First-principles data

compound; space group; system; method; cleavage energy Ecl [J/m²]
trigonal PbZrBr6; P312; two-dimensional crystal, number of layers: 3; DFT (LDA); 0.1
rhombohedral TaS2 (tantalum disulphide); R-3m; two-dimensional crystal, number of layers: 3; PBE+D3(BJ); 0.6
W2S3Se; Pm; sheet, 2 layers; vdW-DF; 0.3
BiSbTe3; C2/m; sheet, 1 layer; PET-OMat-S+D3(BJ) (machine-learned potential); 0.4
monoclinic ordered Hf0.6Zr0.4S1.8Se0.2; Cm; two-dimensional crystal, number of layers: 2; r2SCAN+D3(BJ); 0.3
monoclinic TiSn3S7Se; Cm; two-dimensional crystal, number of layers: 2; PET-OMat-S+D3(BJ) (machine-learned potential); 0.4
C; R-3m; sheet, 2 layers; rev-vdW-DF2; 0.4
trigonal GeSSe; P3m1; two-dimensional crystal, number of layers: 4; PET-OMat-S+D3(BJ) (machine-learned potential); 0.3